Calculated properties

LuNi9Si4 (I4/mcm) by GGA-PBE → cell volume V (56 atoms) 682.6 Å³
Cs3KTe2 (P-4m2) by r²SCAN → cell volume V 341.3 Å³, number of formula units Z 1
HfPdIn2 (P4/mmm) by r²SCAN → cell volume V (4 atoms) 77.48 Å³, volume per atom 19.37 Å³
In3Al2Sb3As2 (Cm) by r²SCAN → cell volume V (20 atoms) 596.6 Å³
CaCu5-type LaNi5 by SevenNet-l3i5 (machine-learned potential) → cell volume V (Z = 1) 85.44 Å³, volume per atom 14.24 Å³
MgHgSeTe (Pmm2) by GGA-PBEsol → cell volume V 122.4 Å³, number of atoms in the cell 4
ScZrHgB3 (P-3m1) by r²SCAN → cell volume V 157.0 Å³, number of atoms in the cell 12, volume per atom 13.08 Å³
AgAl3 (Pmmm) by GGA-PBEsol → cell volume V 65.31 Å³, number of atoms in the cell 4
CaGa2O4 (Pna21) by HSE → cell volume V 737.5 Å³, number of formula units Z 8
In5SbAlN7 (R3m) by r²SCAN → cell volume V (hexagonal axes, Z = 3) 522.0 Å³
TlAs3O8 (P-3) by r2SCANh → cell volume V 175.2 Å³, number of atoms in the cell 12, volume per atom 14.60 Å³
hexagonal Pd2Ge (P-62m) by GGA-PBEsol → cell volume V (9 atoms) 132.7 Å³
MgH2 (P-3m1) by r²SCAN → cell volume V (Z = 1) 36.09 Å³, volume per atom 12.03 Å³
Ti2GaN MAX phase by r²SCAN → cell volume V 103.1 Å³, number of formula units Z 2
Li3Pt (Fm-3m) by r²SCAN → cell volume V 219.8 Å³, number of formula units Z 4, volume per atom 13.74 Å³
Pb2MgF6 (P21) by r2SCAN+rVV10 → cell volume V (Z = 2) 243.0 Å³
YRu2Ga2C (P4/mmm) by r2SCAN+SOC → cell volume V 91.41 Å³, number of formula units Z 1, volume per atom 15.23 Å³
Na2HgBr3Cl (Cm) by DFT-LDA → cell volume V 373.0 Å³, number of atoms in the cell 14, volume per atom 26.65 Å³
CaAuBi (P4/nmm) by r2SCAN+rVV10 → cell volume V (6 atoms) 159.6 Å³
Nb2WAu2 (I4/mmm) by MACE-MPA-0 (machine-learned potential) → cell volume V (10 atoms) 175.4 Å³
Ba2Ag4Sn3Ge (Amm2) by GGA-PBEsol → cell volume V 499.8 Å³, number of atoms in the cell 20
Ba2SnTiO6 (Amm2) by rigid-ion Morse (force field) (remark: doubtful) → cell volume V (Z = 2) 268.8 Å³
Ta2Co2Rh (P4/mbm) by r²SCAN → cell volume V 138.8 Å³, number of atoms in the cell 10
Cu3TaSSe3 (R3m) by PET-MAD-S 1.6+D3(BJ) (machine-learned potential) → cell volume V (hexagonal axes, 24 atoms) 516.7 Å³, volume per atom 21.53 Å³